First-principles data

Within HSE06, ordered MoAs₀.₅P₀.₅ (space group Pmm2) ((1+1) SL) (remark: doubtful: it includes the strain energy of another functional's geometry) is found to have a formation energy of -0.52 eV per atom.